DFT results

When IrAsCl2 [P3m1] is calculated with r²SCAN+rVV10, the electron effective mass m* is 0.68 m₀.
When triclinic Na2AgNiBr6 [No. 1] is calculated with r²SCAN+U+rVV10 shifted to the HSE06 gap, the computed optical absorption onset relative to Eg is 0.05 eV, the direct optical absorption onset E_onset at 10 μm⁻¹ is 1.07 eV, the linear absorption coefficient (direct transitions, 589 nm) is 21 per μm and the ideal solar cell efficiency for a 0.5 μm thick absorber with direct absorption only is 25.5 %.
We ran r²SCAN on orthorhombic Ba2NbWN5 [No. 36] and found that its m*h,∥c is 1.6 m₀, its hole eff. mass (a direction) is 2.2 m₀ and its hole effective mass along the b axis is 4.3 m₀.
When electron transport in orthorhombic CuTaS3 [No. 62] is calculated with r²SCAN with spin–orbit coupling (remark: The undoped crystal's own electrons and holes change the coefficient by 10 μV/K or more up to 10¹⁹ per cm³ at 600 K and up to 10²⁰ at 900 K, and the second set's often at heavier doping and lower temperature too. Those values hang on the gap, and on giving electrons and holes the same relaxation time. r2SCAN usually makes a gap too narrow), the Seebeck coefficient α for a doping density of 1e+18/cm³ at room temperature is -618 μV/K, the Seebeck coefficient α for a doping density of 1e+19/cm³ at room temperature is -420 μV/K, the Seebeck coefficient α for a doping density of 1e+20/cm³ at room temperature is -228 μV/K and the Seebeck coefficient α for a doping density of 1e+21/cm³ at room temperature is -61 μV/K.
We ran r²SCAN+rVV10 on tetragonal ordered InSb0.5As0.5 [No. 115] and found that its mean force-constant self-term for In is 118 N/m, its mean force-constant self-term for Sb is 142 N/m and its mean force-constant self-term for As is 135 N/m.
When O at the P position in tetragonal MgBeSn2P4 [No. 82] is calculated with r²SCAN with HSE06 band edges, the E(+/0) - E_VBM is 0.53 eV, the E_CBM - E(+/0) is 1.35 eV, the E(0/-) - E_VBM is 0.88 eV and the E_CBM - E(0/-) is 1.00 eV.
We ran r²SCAN with spin–orbit coupling on electron transport in rhombohedral ErOF [No. 166] and found that its peak thermoelectric power factor per relaxation time at room temperature is 19 ×10¹⁰ W/(m K² s), its peak thermoelectric power factor per relaxation time at 600 K is 36 ×10¹⁰ W/(m K² s) and its peak thermoelectric power factor per relaxation time at 900 K is 50 ×10¹⁰ W/(m K² s).
We ran r²SCAN+rVV10 on BaInAs [Pnma] and found that its interband part of Im ε(ω) at a photon energy of 0.5 eV is 14, its interband part of Im ε(ω) at a photon energy of 0.75 eV is 7.0, its interband part of Im ε(ω) at a photon energy of 1 eV is 6.1, its interband part of Im ε(ω) at a photon energy of 1.25 eV is 4.8, its interband part of Im ε(ω) at a photon energy of 1.5 eV is 5.6 and its interband part of Im ε(ω) at a photon energy of 2 eV is 15.
When hexagonal ScPt2Al [No. 194] (on the lattice of ScPt2Sn) is calculated with GGA-PBEsol, the basal-plane ρe-ph at room temperature is 24.86 μΩ-cm, the ρph(300 K) along c is 33.51 μΩ-cm, the e-ph coupling constant is 0.472 and the electron MFP at room temperature is 5.208 nm.
When Sr14Al8Ge3 [R-3] is calculated with r²SCAN, the elastic tensor component C15 is 0.1 GPa.
When hexagonal SrAuAs [No. 194] is calculated with MACE-MPA-0 (machine-learned potential), the ΔHf is -0.9 eV atom⁻¹.
When Nb substituting for Hf (next to 3 S and 3 Se) in Hf4S4SeTe3 [P3m1] (1 in 12) is calculated with HSE06+D3(BJ) (remark: doubtful: it includes the strain energy of another functional's geometry), the substitution energy is 2.7 eV.
We ran DD-RSH-CAM on an As vacancy in tetragonal Ba13Sn8Si6As22 [No. 121] (site 8i at 0.17 0.17 0.97) (remark: further charges may be stable) and found that its E(+/-) - E_VBM is 0.89 eV and its E_CBM - E(+/-) is 0.28 eV.
When monoclinic K5Y2Si4O13F [No. 11] is calculated with r²SCAN shifted to the HSE06 gap, the direct optical absorption onset E_onset at 1 μm⁻¹ is 7.34 eV, the computed optical absorption onset relative to Eg is 1.16 eV, the direct optical absorption onset E_onset at 10 μm⁻¹ is 7.85 eV, the linear absorption coefficient (direct transitions, 589 nm) is 0.00 per μm and the ideal solar cell efficiency for a 0.5 μm thick absorber with direct absorption only is 0.0 %.
When a-Ge–Se–S (10 at.% Ge, 76 at.% Se and 14 at.% S) is calculated with r²SCAN (remark: a learned potential made the glass), the zero-frequency dielectric constant is 7.447.
We ran r²SCAN+U on LiTlMoF6 [C2] and found that its magnetisation μ0M is 0.16 T.
We ran r²SCAN+rVV10 on cubic sodium chloride (100) deposited on tetragonal mercuric iodide (001) and found that its ideal work of separation (W_sep) is 0.150 J m⁻², its minimum atom–atom distance between film and substrate is 3.50 Å and its dipole potential step across the interface is -0.00134 eV.
We ran r²SCAN on trigonal Zr2PdAu3Al2 [No. 156] and found that its elastic tensor component C11 is 231 GPa, its elastic tensor component C12 is 120 GPa, its elastic tensor component C13 is 101 GPa, its elastic tensor component C33 is 251 GPa, its elastic tensor component C44 is 55.4 GPa and its elastic tensor component C14 is 11.2 GPa.
When orthorhombic Ba3Fe2CuO8 [No. 47] (on the lattice of Sr3Fe2CuO8) is calculated with GGA-PBEsol, the average DOS within approximately ±0.4 eV of the Fermi level is 0.239 states/eV per atom, the spin polarization P close to the Fermi level is -32.40 % and the largest atomic spin magnetic moment is 2.635 Bohr magnetons.
When trigonal Sr2AgHgBi2 [No. 156] (1 + 1 superlattice) is calculated with optB88-vdW, the average DOS within approximately ±0.4 eV of the Fermi level is 0.401 states/eV per atom.
When tetragonal NbV2Rh [No. 131] is calculated with r²SCAN, the magnitude of the V quadrupole coupling constant is 1.39 MHz, the highest-frequency V NQR line is 0.295 MHz, the Vzz(Rh) is 0.65 ×10²¹ V/m² and the quadrupole asymmetry parameter for rhodium is 0.38.
When tetragonal Sc2NiCu [No. 123] is calculated with r²SCAN, the ρλ along the worst axis is 8.38 ×10⁻¹⁶ Ω m².
When trigonal PtSbSe [No. 156] is calculated with r²SCAN, the average Bader volume per Pt atom is 21.0 Å3, the average Bader volume per Sb atom is 22.3 Å3 and the average Bader volume per Se atom is 22.8 Å3.
When monoclinic Rb2Ag2ThTe4 [No. 12] is calculated with r²SCAN+rVV10, the Vzz(Rb) is -1.28 ×10²¹ V/m², the quadrupole asymmetry parameter for rubidium is 0.11, the magnitude of the Rb quadrupole coupling constant is 4.12 MHz, the highest-frequency Rb NQR line is 2.06 MHz, the Vzz(Ag) is 1.68 ×10²¹ V/m² and the quadrupole asymmetry parameter for silver is 0.62.